Calculated properties

According to r2SCAN+rVV10, BiSn2SrBa (Imm2, No. 44) has an absorption cross section per unit volume of a small sphere in water from 400 to 700 nm of 14 μm²/μm³ and an absorption cross section per unit volume of a small sphere in water from 700 to 1350 nm of 6.4 μm²/μm³. At the r²SCAN level, MoCrNi2 (I4/mmm) shows an absorption cross section per unit volume of a small sphere in water from 400 to 700 nm of 8.5 μm²/μm³ and an absorption cross section per unit volume of a small sphere in water from 700 to 1350 nm of 3.1 μm²/μm³. According to r²SCAN, Pd2InSi (P21/c) has an absorption cross section per unit volume of a small sphere in water from 400 to 700 nm of 15 μm²/μm³ and an absorption cross section per unit volume of a small sphere in water from 700 to 1350 nm of 5.0 μm²/μm³. According to r²SCAN, In2Zn2Ca2Sr (R-3m, No. 166) has an absorption cross section per unit volume of a small sphere in water from 400 to 700 nm of 20 μm²/μm³ and an absorption cross section per unit volume of a small sphere in water from 700 to 1350 nm of 3.8 μm²/μm³. At the r²SCAN level, Sn4In2Zn2Ba3 (P-3m1, No. 164) shows an absorption cross section per unit volume of a small sphere in water from 400 to 700 nm of 13 μm²/μm³ and an absorption cross section per unit volume of a small sphere in water from 700 to 1350 nm of 3.5 μm²/μm³. According to r²SCAN, CuNiLa (Pmma, No. 51) has an absorption cross section per unit volume of a small sphere in water from 400 to 700 nm of 16 μm²/μm³ and an absorption cross section per unit volume of a small sphere in water from 700 to 1350 nm of 5.1 μm²/μm³. At the r²SCAN level, AlGaAg2La4 (R-3m, No. 166) shows an absorption cross section per unit volume of a small sphere in water from 400 to 700 nm of 19 μm²/μm³ and an absorption cross section per unit volume of a small sphere in water from 700 to 1350 nm of 5.4 μm²/μm³. At the r²SCAN level, AgMg2Ge (P4/mmm, No. 123) shows an absorption cross section per unit volume of a small sphere in water from 400 to 700 nm of 14 μm²/μm³ and an absorption cross section per unit volume of a small sphere in water from 700 to 1350 nm of 1.6 μm²/μm³. According to r²SCAN, Ru3Nb2Zr (P4/mmm, No. 123) has an absorption cross section per unit volume of a small sphere in water from 400 to 700 nm of 7.4 μm²/μm³ and an absorption cross section per unit volume of a small sphere in water from 700 to 1350 nm of 5.5 μm²/μm³. According to r²SCAN, Au3Cd (I4/mmm) has an absorption cross section per unit volume of a small sphere in water from 400 to 700 nm of 27 μm²/μm³ and an absorption cross section per unit volume of a small sphere in water from 700 to 1350 nm of 0.98 μm²/μm³. At the r²SCAN level, AlZnZr2 (P4/mmm, No. 123) shows an absorption cross section per unit volume of a small sphere in water from 400 to 700 nm of 16 μm²/μm³ and an absorption cross section per unit volume of a small sphere in water from 700 to 1350 nm of 6.2 μm²/μm³. At the r2SCAN+rVV10 level, CoMgLa2Te (P4/mmm, No. 123) shows an absorption cross section per unit volume of a small sphere in water from 400 to 700 nm of 14 μm²/μm³ and an absorption cross section per unit volume of a small sphere in water from 700 to 1350 nm of 8.9 μm²/μm³. At the r²SCAN level, NiCo5Ti4 (P4/mmm, No. 123) shows an absorption cross section per unit volume of a small sphere in water from 400 to 700 nm of 8.1 μm²/μm³ and an absorption cross section per unit volume of a small sphere in water from 700 to 1350 nm of 4.7 μm²/μm³. According to r²SCAN, In2Ag2Mg (Pmmn, No. 59) has an absorption cross section per unit volume of a small sphere in water from 400 to 700 nm of 12 μm²/μm³ and an absorption cross section per unit volume of a small sphere in water from 700 to 1350 nm of 4.4 μm²/μm³. According to r²SCAN, In3TiHf4 (P4/mmm, No. 123) has an absorption cross section per unit volume of a small sphere in water from 400 to 700 nm of 14 μm²/μm³ and an absorption cross section per unit volume of a small sphere in water from 700 to 1350 nm of 5.7 μm²/μm³. According to r2SCAN+rVV10, Ti3SbS8 (R-3m, No. 166) has an absorption cross section per unit volume of a small sphere in water from 400 to 700 nm of 15 μm²/μm³ and an absorption cross section per unit volume of a small sphere in water from 700 to 1350 nm of 4.0 μm²/μm³.